DFT results

Crystal  Space group  Method  Result
Sc2SnN  P63/mmc  r2SCAN  minimum over directions of the r2SCAN phonon-limited resistivity ρ at 300 K 13.07 μΩ cm
Al2Ba3Si2  Immm  r2SCAN  minimum over directions of the r2SCAN phonon-limited resistivity ρ at 300 K 42.66 μΩ cm
Be5Pd3  P4/mmm  r2SCAN  minimum over directions of the r2SCAN phonon-limited resistivity ρ at 300 K 12.24 μΩ cm; ratio of the largest to the smallest principal resistivity calculated with r2SCAN 1.25; phonon-limited resistivity at 77 K from the Ziman formula (r2SCAN) 1.65 μΩ cm; temperature coefficient of the phonon-limited resistivity at 300 K 0.408 % per K; Drude relaxation time at 300 K (r2SCAN) 9.4 fs; unscreened plasma frequency ω_p from the r²SCAN functional 6.32 eV
B4ScTi  P6/mmm  r2SCAN  minimum over directions of the r2SCAN phonon-limited resistivity ρ at 300 K 6.75 μΩ cm; ratio of the largest to the smallest principal resistivity calculated with r2SCAN 1.18; phonon-limited resistivity at 77 K from the Ziman formula (r2SCAN) 0.16 μΩ cm; temperature coefficient of the phonon-limited resistivity at 300 K 0.56 % per K; Drude relaxation time at 300 K (r2SCAN) 24.2 fs; unscreened plasma frequency ω_p from the r²SCAN functional 5.33 eV
H6LiPdSr2  P4/mmm  r2SCAN  minimum over directions of the r2SCAN phonon-limited resistivity ρ at 300 K 44.06 μΩ cm; ratio of the largest to the smallest principal resistivity calculated with r2SCAN 2.35; phonon-limited resistivity at 77 K from the Ziman formula (r2SCAN) 4.99 μΩ cm; phonon-limited (1/ρ)(dρ/dT) at T = 300 K from r2SCAN 0.556 % per K; Drude relaxation time at 300 K (r2SCAN) 8.8 fs; unscreened plasma frequency ω_p from the r²SCAN functional 3.20 eV
ThZn2Al2  I4/mmm  r2SCAN  minimum over directions of the r2SCAN phonon-limited resistivity ρ at 300 K 19.77 μΩ cm; ratio of the largest to the smallest principal resistivity calculated with r2SCAN 1.3; phonon-limited resistivity at 77 K from the Ziman formula (r2SCAN) 3.36 μΩ cm; phonon-limited (1/ρ)(dρ/dT) at T = 300 K from r2SCAN 0.37 % per K; Drude relaxation time at 300 K 19.7 fs; unscreened plasma frequency ω_p from the r²SCAN functional 3.41 eV
CsCl-type LiPd  Pm-3m  r2SCAN  minimum over directions of the r2SCAN phonon-limited resistivity ρ at 300 K 2.71 μΩ cm; ratio of the largest to the smallest principal resistivity calculated with r2SCAN 1; phonon-limited resistivity at 77 K from the Ziman formula (r2SCAN) 0.46 μΩ cm; phonon-limited (1/ρ)(dρ/dT) at T = 300 K from r2SCAN 0.38 % per K; Drude relaxation time at 300 K (r2SCAN) 35.2 fs; unscreened plasma frequency ω_p from the r²SCAN functional 7.17 eV
AcB6  Pm-3m  r2SCAN  minimum over directions of the r2SCAN phonon-limited resistivity ρ at 300 K 5.25 μΩ cm; ratio of the largest to the smallest principal resistivity calculated with r2SCAN 1; phonon-limited resistivity at 77 K from the Ziman formula (r2SCAN) 0.60 μΩ cm; phonon-limited (1/ρ)(dρ/dT) at T = 300 K from r2SCAN 0.52 % per K; Drude relaxation time at 300 K (r2SCAN) 27.5 fs; unscreened plasma frequency ω_p from the r²SCAN functional 5.82 eV
KRh2As2  I4/mmm  r2SCAN  minimum over directions of the r2SCAN phonon-limited resistivity ρ at 300 K 16.84 μΩ cm; ratio of the largest to the smallest principal resistivity calculated with r2SCAN 8.58; ρ_ph(77 K) from Ziman's resistivity formula 3.87 μΩ cm; phonon-limited (1/ρ)(dρ/dT) at T = 300 K from r2SCAN 0.36 % per K; Drude relaxation time at 300 K (r2SCAN) 17.7 fs; unscreened plasma frequency ω_p from the r²SCAN functional 3.40 eV
CoNiPSi  Pmc21  r2SCAN  minimum over directions of the r2SCAN phonon-limited resistivity ρ at 300 K 13.62 μΩ cm; ratio of the largest to the smallest principal resistivity calculated with r2SCAN 2.84; ρ_ph(77 K) from Ziman's resistivity formula 2.03 μΩ cm; phonon-limited (1/ρ)(dρ/dT) at T = 300 K from r2SCAN 0.396 % per K; Drude relaxation time at 300 K (r2SCAN) 15.4 fs; unscreened plasma frequency ω_p from the r²SCAN functional 4.01 eV
B2 RuTi  -  r2SCAN  minimum over directions of the r2SCAN phonon-limited resistivity ρ at 300 K 5.21 μΩ cm; ratio of the largest to the smallest principal resistivity calculated with r2SCAN 1; ρ_ph(77 K) from Ziman's resistivity formula 0.47 μΩ cm; phonon-limited (1/ρ)(dρ/dT) at T = 300 K from r2SCAN 0.40 % per K; Drude relaxation time at 300 K (r2SCAN) 42.0 fs; unscreened plasma frequency ω_p from the r²SCAN functional 4.73 eV
beta-molybdenum digermanide  -  r2SCAN  minimum over directions of the r2SCAN phonon-limited resistivity ρ at 300 K 19.61 μΩ cm
Ac4As3Br  Pm-3m  r2SCAN  minimum over directions of the r2SCAN phonon-limited resistivity ρ at 300 K 29.49 μΩ cm; ratio of the largest to the smallest principal resistivity calculated with r2SCAN 1; phonon-limited resistivity at 77 K from the Ziman formula (r2SCAN) 5.96 μΩ cm; phonon-limited (1/ρ)(dρ/dT) at T = 300 K from r2SCAN 0.35 % per K; Drude relaxation time at 300 K (r2SCAN) 11.3 fs; unscreened plasma frequency ω_p from the r²SCAN functional 3.83 eV
TaSiTe  P4/nmm  r2SCAN  minimum over directions of the r2SCAN phonon-limited resistivity ρ at 300 K 22.29 μΩ cm; ratio of the largest to the smallest principal resistivity calculated with r2SCAN 6.73; phonon-limited resistivity at 77 K from the Ziman formula (r2SCAN) 5.18 μΩ cm; phonon-limited (1/ρ)(dρ/dT) at T = 300 K from r2SCAN 0.366 % per K; Drude relaxation time at 300 K (r2SCAN) 13.7 fs; unscreened plasma frequency ω_p from the r²SCAN functional 3.39 eV
Li2PtAu  I4/mmm  r2SCAN  minimum over directions of the r2SCAN phonon-limited resistivity ρ at 300 K 3.07 μΩ cm; ratio of the largest to the smallest principal resistivity calculated with r2SCAN 3.33; phonon-limited resistivity at 77 K from the Ziman formula (r2SCAN) 0.75 μΩ cm; phonon-limited (1/ρ)(dρ/dT) at T = 300 K from r2SCAN 0.363 % per K; Drude relaxation time at 300 K (r2SCAN) 21.8 fs; unscreened plasma frequency ω_p from the r²SCAN functional 7.48 eV
NaCl-type lanthanum monotelluride  -  r2SCAN  minimum over directions of the r2SCAN phonon-limited resistivity ρ at 300 K 29.53 μΩ cm; ratio of the largest to the smallest principal resistivity calculated with r2SCAN 1; phonon-limited resistivity at 77 K from the Ziman formula (r2SCAN) 6.49 μΩ cm; phonon-limited (1/ρ)(dρ/dT) at T = 300 K from r2SCAN 0.34 % per K; Drude relaxation time at 300 K (r2SCAN) 6.8 fs; unscreened plasma frequency ω_p from the r²SCAN functional 4.94 eV